Calculated properties

## ordered GeSe0.5S0.5 (space group P21/m, monoclinic)
r2SCAN+rVV10 results
B0: 30 GPa

## C6H18I4N2Pb (space group P21/c)
r2SCAN+rVV10 results
elastic stiffness C44: 8.1 GPa
elastic stiffness C55: 8.7 GPa
elastic stiffness C66: 6.8 GPa
elastic stiffness C15: -2.7 GPa
elastic stiffness C25: -0.2 GPa
elastic stiffness C35: -1.1 GPa

## Y4Se3S2 (space group C2/m, monoclinic)
r2SCAN+rVV10 results
optical absorption per unit volume of a small spherical particle in water between 400 and 700 nm: 6.7 μm²/μm³
optical absorption per unit volume of a small spherical particle in water between 700 and 1350 nm: 30 μm²/μm³

## AlInZn4MgO8 (space group P21/c, monoclinic), (001) slab
r²SCAN results
surface ionization potential (IP): 5.98 eV